- AlRbCl4 (space group No. 62): r2SCAN+rVV10 unit cell volume (Z = 4) 699.4 Å³